When the (10-10) facet of YCuIn [P-62m] (top layer YCuIn, then In) is calculated with r2SCAN, the WF is 3.95 eV. We ran r2SCAN on the (041) facet of MgCoB4 [Pbam] (NSP calculation) and found that its WF is 4.57 eV. When the (10-10) facet of Fr2BiF6 [P-3m1] (11.4-Å-thick slab) is calculated with PBEsol, the WF is 5.16 eV. When the (101) facet of SmCuP2 [I4/mmm] (top layer half a plane of P, then P and Cu) is calculated with r2SCAN, the WF is 4.57 eV. When the (110) facet of Zr5FeZn4 [P4/mmm] (9.2-Å-thick slab) is calculated with PBEsol, the WF is 4.07 eV. We ran PBEsol on the (100) surface of Mg5Sb [Cmmm] (11.1 Å film) and found that its WF is 3.71 eV. We ran r2SCAN on the (111) facet of Ti6Ru7Al16 [Fm-3m] (top layer 3 Al, then Al) and found that its WF is 4.40 eV. When the (001) facet of Zr8Co2IrCu [C222] (top layer 2 Zr, then Zr) is calculated with r2SCAN, the WF is 3.42 eV.